{"compound": "Ba2Sr2Se3Te", "space_group": "I4/mmm", "system": "at 6 GPa", "method": "HSE06", "V/N [Å^3/atom]": 32}
{"compound": "Mg5TiO4(BO3)2", "space_group": "Pmc21", "method": "r2SCAN", "energy above the hull (EAH) [meV per atom]": 57, "cohesive energy (E_coh) [eV atom⁻¹]": 5.94, "density [g cm⁻³]": 3.38}
{"compound": "V5P3N", "space_group": "P63/mcm", "method": "r2SCAN", "largest local spin moment inside an integration sphere [μB]": 0.48, "energy of the lowest competing magnetic order relative to the lowest altermagnetic order [meV per magnetic atom]": -0.3}
{"compound": "melt-quenched amorphous CH (atomic ratio C:H = 53:47, 1.506 g/cm3)", "method": "r²SCAN+rVV10", "remark": "a learned potential made the glass; this method failed its lab check; its conductivities tend to be low", "κ_AF at 100 K [W/m·K]": 0.299, "κ_AF at 150 K [W/m·K]": 0.423, "κ_AF at 200 K [W/m·K]": 0.519, "κ_AF at 250 K [W/m·K]": 0.595, "κ_AF at 400 K [W/m·K]": 0.749, "κ_AF at 500 K [W/m·K]": 0.813}
{"compound": "YScCu2Sn2", "space_group": "P3m1", "method": "r2SCAN", "EFG V_zz (Y) [×10²¹ V/m²]": -1.69, "asymmetry parameter of the electric field gradient at Y": 0.00, "EFG V_zz (Sc) [×10²¹ V/m²]": -0.86, "asymmetry parameter of the electric field gradient at Sc": 0.00, "magnitude of C_Q(Sc) [MHz]": 4.58, "highest-frequency Sc NQR line [MHz]": 0.982}
{"compound": "Lu2ZrN3", "space_group": "P-3m1", "method": "HSE06", "min. optical phonon freq. at Γ (imag. as negative) [cm^-1]": 105.1}
{"compound": "Ca2FeCuO4", "space_group": "C2/m", "system": "under an applied pressure of 4.5 GPa", "method": "PBEsol", "magnetic moment [μB/atom]": 0.0}
{"compound": "ordered Rb1.5Na0.5WO4", "space_group": "P-3m1", "method": "r2SCAN", "basal-plane hole effective mass [m_0]": 6.4, "hole effective mass along the c axis [m_0]": 9.4}
{"compound": "Ti6RhPd5", "space_group": "Immm", "method": "r2SCAN", "3d-projected electron count per Ti site in the occupied bands": 2.8, "Ti 3d-band center vs. E_F (occupied states) [eV]": -1.88, "4d-projected electron count per Rh site in the occupied bands": 8.3, "Rh 4d-band center vs. E_F (occupied states) [eV]": -3.07, "4d-projected electron count per Pd site in the occupied bands": 9.2, "Pd 4d-band center vs. E_F (occupied states) [eV]": -3.89}
{"compound": "BaGd2ZnO5", "space_group": "Pnma", "system": "at 600 K", "method": "r2SCAN", "phonon frequency below which 50% of the heat is carried for a grain size of 100 nm [cm^-1]": 55, "phonon frequency below which 90% of the heat is carried for a grain size of 100 nm [cm^-1]": 259}
{"compound": "Sr2Pd5P2", "space_group": "P4/mmm", "method": "r2SCAN", "electronic DOS at the Fermi energy [per eV per atom]": 0.36}
{"compound": "NdRu4B4", "space_group": "I41/acd", "method": "r2SCAN", "electronic DOS at the Fermi energy [per eV per atom]": 0.76}
{"compound": "GaAsSb (Sb content 50%)–AlAs heterointerface on a (001) In0.475Al0.525As substrate", "method": "HSE06+SOC", "conduction-band edge of AlAs above that of GaAs0.5Sb0.5 [eV]": 0.0674, "valence-band edge of GaAs0.5Sb0.5 above that of AlAs [eV]": 0.840, "calculated band gap E_g of GaAs0.5Sb0.5 [eV]": 0.763, "calculated band gap E_g of AlAs [eV]": 1.67}
{"compound": "BaLaMnSnO6", "space_group": "Cm", "method": "r²SCAN+U", "V/N [Å^3/atom]": 13}
{"compound": "TmBi2O4Br", "space_group": "P4/mmm", "system": "holes", "method": "r²SCAN+SOC", "thermopower S with 1e+18 carriers/cm³ at 900 K [uV/K]": 747, "thermopower S with 1e+19 carriers/cm³ at 900 K [uV/K]": 549, "thermopower S with 1e+20 carriers/cm³ at 900 K [uV/K]": 353, "thermopower S with 1e+21 carriers/cm³ at 900 K [uV/K]": 170}
{"compound": "SrPd2Zn5", "space_group": "Immm", "method": "r2SCAN", "average Bader volume per Sr atom [Å3]": 19.2, "average Bader volume per Pd atom [Å3]": 22.1, "average Bader volume per Zn atom [Å3]": 16.7}